DFT results

Task: estimate the PBEsol result for Pt2CoFe3 [P2/m, monoclinic] ((010) plane strained biaxially by -3.6%) (remark: doubtful).
Answer: strain energy 40.99 meV atom⁻¹

Q: What does rVV10 give for Ga2In2STe3 [P3m1, trigonal] ((0001) plane strained biaxially by +3%)?
A: The strain energy is 11.68 meV atom⁻¹ and the average of the two in-plane principal stresses (tension taken as positive) is 1.852 GPa.

Task: estimate the HSE06 result for In4AsP3 [Pm-3m, cubic] (uniaxial strain ε = +2% along [110]).
Answer: strain energy 2.116 meV atom⁻¹ and σ_uniaxial (tensile > 0) 1.597 GPa

Task: estimate the PET-OMat-S (machine-learned potential) result for Fe6TiGe4Si2 [P6/mmm, hexagonal] (uniaxial strain ε = +1.5% along [1-100]).
Answer: strain energy 1.462 meV atom⁻¹ and σ_uniaxial (tensile > 0) 2.459 GPa

Task: estimate the rev-vdW-DF2 result for β-GaS [P63/mmc] (-2.25% uniaxial strain along [0001], other dimensions held).
Answer: strain energy 1.786 meV atom⁻¹ and σ_uniaxial (tensile > 0) -0.900 GPa

Task: estimate the r²SCAN+D3(BJ) result for Ga2Se2S [Cm, monoclinic] ((100) plane strained biaxially by -4.5%).
Answer: strain energy 46.12 meV atom⁻¹

Task: estimate the GFN1-xTB (tight binding) result for GeSi3 [Pmmn, orthorhombic] ((001) plane strained biaxially by +1.5%).
Answer: strain energy 3.772 meV atom⁻¹ and average of the two in-plane principal stresses (tension taken as positive) 1.747 GPa

Q: What does BLYP give for w-BN [P63mc] (+2.4% uniaxial strain along [1-100])?
A: The strain energy is 9.466 meV atom⁻¹ and the σ_uniaxial (tensile > 0) is 19.66 GPa.